DFT results

## hexagonal MgRh5 (space group P-62m, #189), -1% (0001) biaxial strain
MACE-MPA-0 (machine-learned potential) results
lowest zone-centre optic mode frequency (negative when imaginary): 107.2 1/cm

## tetragonal YScV2O8 (space group I-4, #82)
PBEsol results
lowest zone-centre optic mode frequency (negative when imaginary): 155.8 1/cm
average high-frequency dielectric constant: 5.601
static refractive index n(0) averaged over directions: 2.367
birefringence n∥ − n⊥ relative to the optic axis: -0.135

## half-Heusler TaIrGe, -1% (110) biaxial strain
PBEsol results
lowest zone-centre optic mode frequency (negative when imaginary): 180.4 1/cm
average high-frequency dielectric constant: 18.33
static refractive index n(0) averaged over directions: 4.282

## orthorhombic niobium phosphide (NbP) (space group Cmcm, #63)
HSEsol results
lowest zone-centre optic mode frequency (negative when imaginary): 110.7 1/cm

## trigonal GaGeO3 (space group P-31m, #162), uniaxial strain ε = -3.6% along [11-20]
r2SCAN results
lowest zone-centre optic mode frequency (negative when imaginary): 144.1 1/cm
average high-frequency dielectric constant: 3.692
static refractive index n(0) averaged over directions: 1.921

## monoclinic Ga2Al2P3Sb (space group C2, #5), P = 6 GPa
LDA results
lowest zone-centre optic mode frequency (negative when imaginary): 81.26 1/cm

## tetragonal In5N2P2Sb (space group I-4m2, #119)
PET-OMat-S (machine-learned potential) results
lowest zone-centre optic mode frequency (negative when imaginary): 35.85 1/cm

## triclinic CaCd2Al2Se6 (space group P1, #1), cell parameters taken from CaMg2Al2Se6
PBEsol results
lowest zone-centre optic mode frequency (negative when imaginary): 38.92 1/cm
average high-frequency dielectric constant: 6.070
static refractive index n(0) averaged over directions: 2.464

## monoclinic Rb6Au2IBr3 (space group C2, #5)
PET-MAD-S 1.6+D3(BJ) (machine-learned potential) results
lowest zone-centre optic mode frequency (negative when imaginary): 31.72 1/cm

## Ag2Sb (space group C2/c)
SOGGA11 results
lowest zone-centre optic mode frequency (negative when imaginary): 28.69 1/cm

## rhombohedral Hf2Cr3Mn (space group R-3m, #166), uniaxial strain ε = +1.2% along [11-20]
PET-OMat-S (machine-learned potential) results
lowest zone-centre optic mode frequency (negative when imaginary): 155.8 1/cm

## tetragonal Cs2AuCdI (space group P4/nmm, #129), P = 8 GPa
PET-OMat-S (machine-learned potential) results
lowest zone-centre optic mode frequency (negative when imaginary): 18.29 1/cm

## CrCdInF6 (space group P312), on the lattice of MoCdInF6
PET-OMat-S (machine-learned potential) results
lowest zone-centre optic mode frequency (negative when imaginary): 36.58 1/cm

## tetragonal Cd4SnSe5 (space group I4/mmm, #139), uniaxial strain ε = +1% along [110]
PET-MAD-S 1.6 (machine-learned potential) results
lowest zone-centre optic mode frequency (negative when imaginary): 30.52 1/cm

## T′-lanthanum cuprate, +1% (110) biaxial strain
PBEsol results
lowest zone-centre optic mode frequency (negative when imaginary): 117.6 1/cm

## rhombohedral PdRuF6 (space group R-3, #148), -1% (0001) biaxial strain
r2SCAN results
lowest zone-centre optic mode frequency (negative when imaginary): -849.8 1/cm

## Cr2Mn (space group Cmcm), +1.6% biaxial strain in the (010) plane
PBEsol results
lowest zone-centre optic mode frequency (negative when imaginary): 118.5 1/cm

## NaPSe2 (space group R-3m)
LDA results
lowest zone-centre optic mode frequency (negative when imaginary): 94.91 1/cm

## monoclinic MgCdHgZnS4 (space group Pm, #6)
HSE06 results
lowest zone-centre optic mode frequency (negative when imaginary): 36.37 1/cm